When ZrTiTe<sub>4</sub> in C2/m, monoclinic is calculated with r2SCAN+D3(BJ), the ΔE<sub>f</sub> is -0.93 eV/atom.

When a neutral Bi vacancy in KBiSe2 in R3m (28-atom cell, from the pure elements) is calculated with PBEsol+D3 (remark: doubtful: it includes the strain energy of another functional's geometry), the E<sub>f</sub> is 4.81 eV.

When electron transport in hexagonal antiperovskite Ba<sub>3</sub>SbN in P6<sub>3</sub>/mmc, hexagonal is calculated with r2SCAN with spin–orbit coupling (remark: The undoped crystal's own electrons and holes change the coefficient by 10 μV/K or more up to 10¹⁸ per cm³ at 900 K, and the second set's often at heavier doping and lower temperature too. Those values hang on the gap, and on giving electrons and holes the same relaxation time. r2SCAN usually makes a gap too narrow. HSE06 gives these bands a gap of 1.30 eV), the (PF/τ)_max (600 K, abs(S) ≥ 100 μV/K) is 18 ×10¹⁰ W/(m K² s).

We ran DD-r2SCANH on H<sub>3</sub>BOF<sub>4</sub> in P-1, triclinic (external pressure of 4.5 GPa) and found that its calculated E<sub>g</sub>^dir is 15.04 eV.

We ran r2SCAN meta-GGA on NbNi2B4 in Immm and found that its ⟨ε<sub>2</sub>^inter⟩ (800–2500 nm) is 24.

When CaInAlSe<sub>4</sub> in I-4, tetragonal (-1% biaxial strain parallel to (100)) is calculated with OFR2, the volume is 27.4 Å³ per atom.

We ran r2SCAN+rVV10 on KAuNpS<sub>3</sub> in Cmcm, orthorhombic and found that its DOS-weighted average of E − E<sub>VBM</sub> over occupied Np 5f states is -0.74 eV, its 3p-projected electron count per S site in the occupied bands is 4.6 and its DOS-weighted average of E − E<sub>VBM</sub> over occupied S 3p states is -2.60 eV.

We ran HSE06 hybrid DFT on MgPt<sub>5</sub>P in P4/mmm, tetragonal and found that its DOS near E<sub>F</sub> (about ±0.4 eV) is 0.292 states/eV per atom.

When a (11-20)-oriented CsIO<sub>3</sub> surface in R3m, rhombohedral (O-terminated, with CsIO beneath, from the bulk band edges) is calculated with r2SCAN meta-GGA, the surface electron affinity χ is 2.87 eV.

We ran HSE06 with spin–orbit coupling on holes in Sr<sub>2</sub>Ca<sub>2</sub>Bi<sub>2</sub>Se in I4/mmm, tetragonal and found that its thermopower S with 1e+18 carriers/cm³ at 600 K is 443 μV K⁻¹, its thermopower S with 1e+19 carriers/cm³ at 600 K is 266 μV K⁻¹ and its thermopower S with 1e+20 carriers/cm³ at 600 K is 126 μV K⁻¹.

We ran r2SCAN with spin–orbit coupling on electron transport in BaTaO<sub>2</sub>N in P4/mmm, tetragonal (remark: The undoped crystal's own electrons and holes change the coefficient by 10 μV/K or more up to 10¹⁹ per cm³ at 900 K, and the second set's often at heavier doping and lower temperature too. Those values hang on the gap, and on giving electrons and holes the same relaxation time. r2SCAN usually makes a gap too narrow. HSE06 gives these bands a gap of 1.43 eV) and found that its thermopower S with 1e+18 carriers/cm³ at 300 K is -393 μV K⁻¹, its thermopower S with 1e+19 carriers/cm³ at 300 K is -213 μV K⁻¹, its thermopower S with 1e+20 carriers/cm³ at 300 K is -102 μV K⁻¹ and its thermopower S with 1e+21 carriers/cm³ at 300 K is -41 μV K⁻¹.

We ran r2SCAN meta-GGA on La<sub>3</sub>NiPt in P2<sub>1</sub>/m, monoclinic and found that its ΔE<sub>f</sub> is -0.62 eV/atom.

When BaPb2Cl6 in P-31m is calculated with r2SCAN+rVV10, the ΔE<sub>f</sub> is -1.88 eV/atom.

We ran r2SCAN+rVV10 on BaMgCdBi<sub>2</sub> in P3m1, trigonal and found that its volume is 33.8 Å³ per atom.

When SrMg<sub>3</sub>(P<sub>2</sub>O<sub>7</sub>)<sub>2</sub> in P2<sub>1</sub>/c, monoclinic (for T = 600 K) is calculated with r2SCAN meta-GGA, the lattice contribution to the thermal conductivity is 2.1 W/m·K, the lattice contribution to thermal conductivity in the isotopically pure limit is 2.1 W/m·K, the lattice thermal conductivity at a crystallite size of 100 nm is 1.9 W/m·K, the lattice thermal diffusivity α<sub>L</sub> is 0.67 mm²/s, the isochoric heat capacity Cv is 3.10 MJ/(m³ K) and the heat-capacity-weighted phonon–phonon linewidth in per cent of frequency is 3.4.

When holes in SbSeI in Pnma, orthorhombic is calculated with r2SCAN with spin–orbit coupling (remark: The undoped crystal's own electrons and holes change the coefficient by 10 μV/K or more up to 10¹⁸ per cm³ at 900 K, and the second set's often at heavier doping and lower temperature too. Those values hang on the gap, and on giving electrons and holes the same relaxation time. r2SCAN usually makes a gap too narrow. HSE06 gives these bands a gap of 1.81 eV), the max. power factor/τ (T = 300 K) is 21 ×10¹⁰ W/(m K² s), the max. power factor/τ (T = 600 K) is 33 ×10¹⁰ W/(m K² s) and the max. power factor/τ (T = 900 K) is 42 ×10¹⁰ W/(m K² s).

We ran r2SCAN+SOC on Mn<sub>2</sub>CSb in P6<sub>3</sub>/mmc, hexagonal and found that its DOS near E<sub>F</sub> (about ±0.2 eV) is 0.468 states/eV per atom, its highest spin magnetic moment among all atomic sites is 2.818 μ_B and its largest single-atom μ<sub>orb</sub> (magnitude) is 0.018 μ_B.

When Li<sub>3</sub>BaTcN<sub>3</sub> in R-3, rhombohedral is calculated with r2SCAN meta-GGA, the m<sub>e</sub>* (DOS) is 4.2 m₀, the N<sub>c</sub> at 300 K is 2.1e+20 cm⁻³, the energy difference between the first and second conduction bands is 0.24 eV, the effective mass (holes) is 1.7 m₀, the DOS effective mass m*<sub>DOS</sub> (holes) is 6.6 m₀ and the hole effective density of states (Nv) at 300 K is 4.2e+20 cm⁻³.

We ran r2SCAN meta-GGA on La<sub>2</sub>Y<sub>2</sub>Ag in I4/mmm, tetragonal and found that its K<sub>0</sub> is 40 GPa.

When La<sub>6</sub>SiAs<sub>2</sub>Te<sub>3</sub> in C2/m, monoclinic is calculated with r2SCAN+rVV10, the partial DOS of La 5d states at E<sub>F</sub> per eV and La atom is 0.60, the partial DOS of La 4f states at E<sub>F</sub> per eV and La atom is 0.077, the partial DOS of Si 3p states at E<sub>F</sub> per eV and Si atom is 0.12, the partial DOS of As 4s states at E<sub>F</sub> per eV and As atom is 0.002, the partial DOS of As 4p states at E<sub>F</sub> per eV and As atom is 0.059 and the partial DOS of Te 5s states at E<sub>F</sub> per eV and Te atom is 0.002.

We ran r2SCAN meta-GGA on a dilute Cr solute in Ti15CrSi16 in Cm and found that its enthalpy of solution of the dopant is 0.30 eV, its dopant solution enthalpy ΔH<sub>sol</sub> at the solid solubility limit is 0.84 eV, its volume change per dopant atom is -2.2 Å3 and its binding energy E<sub>bind</sub> between a dopant atom and a vacancy is 0.25 eV.

We ran r2SCAN with HSE06 band edges on a Sn<sub>Ca</sub> center in Ca<sub>2</sub>Al<sub>2</sub>Sn<sub>2</sub>O<sub>9</sub> in Pbcn, orthorhombic (in the growth limit that most favours this defect) (remark: further charges may be stable) and found that its formation energy E<sub>f</sub> of the defect with charge +2 for a Fermi level at the top of the valence band is -4.73 eV, its formation energy E<sub>f</sub> of the defect with charge +1 for a Fermi level at the top of the valence band is -1.64 eV and its formation energy E<sub>f</sub> of the defect with charge 0 for a Fermi level at the top of the valence band is 1.32 eV.

We ran SevenNet-0 (machine-learned potential) on K3O4Cl in I4/mmm and found that its lowest ω<sub>opt</sub>(Γ) (< 0 if imaginary) is -83.16 1/cm.

When a (100)-oriented Sc<sub>4</sub>TeS<sub>2</sub> surface in Cmcm, orthorhombic (Sc<sub>4</sub>TeS<sub>2</sub>-terminated, with Sc<sub>4</sub>TeS<sub>2</sub> beneath) is calculated with r2SCAN meta-GGA, the half the trace of the surface stress tensor (tensile positive) is 0.7 N/m.